Computed values

non-crystalline Co82Nb18 by r2SCAN (remark: a learned potential made the glass) => lattice vibrational entropy at 300 K 3.69 k_B per atom, zero-point energy 34.9 meV per atom
Br6K2W [No. 87] by r²SCAN+U+rVV10 => heat capacity Cv at 50 K 120.6 J/(mol K), heat capacity Cv at 100 K 180.9 J/(mol K), heat capacity Cv at 200 K 211.5 J/(mol K), heat capacity Cv at 298 K 218.7 J/(mol K), heat capacity Cv at 600 K 223.2 J/(mol K), heat capacity Cv at 1000 K 224.1 J/(mol K)
B3Ge [No. 74] by r2SCAN => heat capacity Cv at 50 K 5.2 J/(mol K), heat capacity Cv at 100 K 16.8 J/(mol K), heat capacity Cv at 200 K 37.6 J/(mol K), heat capacity Cv at 298 K 55.6 J/(mol K), heat capacity Cv at 600 K 83.2 J/(mol K), heat capacity Cv at 1000 K 93.2 J/(mol K)
Al2Mn [No. 123] by r2SCAN => distance to the convex hull 101 meV per atom, cohesive energy Ec 3.63 eV atom⁻¹, D(EF) 0.58 per eV per atom, bare electronic specific heat coefficient γ 4.11 mJ/(mol K²), theoretical density 3.69 g cm⁻³
F5RbS [No. 62] by harmonic phonons in HSE06 (as a correction to r²SCAN's) (remark: relaxed again to an a axis 7% longer than its try's) => upper-to-lower edge frequency ratio of the lowest phonon band gap (HSE06, 1 if no gap) 1.96, E_ZPE from HSE06 phonons 53.0 meV per atom, vibrational contribution to the entropy at T = 298 K at the HSE06 level 221.9 J/(mol K), HSE06 harmonic constant-volume heat capacity CV at 298 K 142.1 J/(mol K)
ZnGaCrO4 [Imma] by r²SCAN+U => S_vib(50 K) 4.2 J/(mol K), S_vib(100 K) 21.7 J/(mol K), S_vib(200 K) 68.6 J/(mol K), S_vib(298 K) 114.1 J/(mol K), S_vib(600 K) 217.0 J/(mol K), S_vib(1000 K) 301.7 J/(mol K)
Ag4AlY5 [No. 123] by r2SCAN => distance to the convex hull 3 meV per atom, cohesive energy Ec 3.92 eV atom⁻¹, D(EF) 0.54 per eV per atom, bare electronic specific heat coefficient γ 12.7 mJ/(mol K²), theoretical density 6.31 g cm⁻³
B4BaMn3O12 [No. 155] by r²SCAN+U => distance to the convex hull 94 meV per atom, D(EF) 0.14 per eV per atom, bare electronic specific heat coefficient γ 6.4 mJ/(mol K²), theoretical density 4.27 g cm⁻³
LiN [No. 71] by r2SCAN => distance to the convex hull 0.0 meV per atom, cohesive energy Ec 3.57 eV atom⁻¹, D(EF) 0.18 per eV per atom, bare electronic specific heat coefficient γ 0.84 mJ/(mol K²), theoretical density 1.94 g cm⁻³
BaGdCo2O5 [P4/mmm] by r2SCAN => distance to the convex hull 23 meV per atom, cohesive energy Ec 5.62 eV atom⁻¹, D(EF) 0.30 per eV per atom, bare electronic specific heat coefficient γ 6.39 mJ/(mol K²), theoretical density 7.17 g cm⁻³
EuGa2Ir [No. 63] by r2SCAN => distance to the convex hull 17 meV per atom, cohesive energy Ec 4.43 eV atom⁻¹, D(EF) 0.76 per eV per atom, bare electronic specific heat coefficient γ 7.16 mJ/(mol K²), theoretical density 10.02 g cm⁻³, ΔEf with SOC -0.683 eV atom⁻¹
CdBeSe2 [I-42d] by r2SCAN => lowest Γ-point phonon frequency excluding acoustic modes (imaginary reported as negative) 60.96 cm^-1, mean coefficient of linear thermal expansion at T = 300 K 6.822 10⁻⁶/K, overall Grueneisen parameter (T = 300 K) 0.791, constant-pressure heat capacity at 300 K 89.28 J/(mol K), absolute entropy at 298.15 K 128.60 J/(mol K)